Simulation summary

Ba2MgAl2As4 (C2/m) was studied in r2SCAN+rVV10, where its calculated band gap E_g equals 0.59 eV. Within evGW0@r2SCAN, Be2Hg2STe3 (Pmm2) (-2% biaxial strain in the (001) plane) is found to have a calculated band gap E_g of 1.04 eV. Within HSE06+D3, Ag2ZnSnTe3S (Cm) is found to have a calculated band gap E_g of 0.58 eV. Y2PdO4 (Pbca) was studied in HSE06 hybrid DFT, where its calculated band gap E_g equals 1.92 eV. Rb3Ce2ThTe6 (C2/m) was studied in HSE06 hybrid DFT, where its calculated band gap E_g equals 0.00 eV. TbPtBi (F-43m) (on the lattice of TbPtSb) was studied in BEEF-vdW, where its calculated band gap E_g equals 0.00 eV. KZnNpS3 (Cmcm) was studied in HSE06 hybrid DFT, where its calculated band gap E_g equals 1.69 eV. Within r2SCAN meta-GGA, ZrIrAs (Imm2) is found to have a calculated band gap E_g of 0.00 eV. The (100) face of Mn2Fe5Al (I4/mmm) (thickness t = 7.7 Å) was studied in HISS, where its calculated band gap E_g equals 0.00 eV. GeI3 (R-3) was studied in evGW0@r2SCAN, where its calculated band gap E_g equals 4.18 eV. Within r2SCAN meta-GGA, K2MgCoH6 (P-3m1) (external pressure of 5 GPa) is found to have a calculated band gap E_g of 0.00 eV. Within DFT-LDA, Na3HF2 (P-3m1) is found to have a calculated band gap E_g of 3.23 eV. Cd3ZnSeTe3 (P3m1) was studied in HSE06 hybrid DFT, where its calculated band gap E_g equals 1.26 eV. Within HSE06 hybrid DFT, Na3VS2Se2 (Cmm2) is found to have a calculated band gap E_g of 2.73 eV. A 2D sheet of AlAsSiS (P3m1) (3-layer-thick film) was studied in DFT-LDA, where its calculated band gap E_g equals 0.61 eV. Within HSE06 hybrid DFT, Ba2NiAg3Si2 (P3m1) (at 6 GPa) is found to have a calculated band gap E_g of 0.00 eV.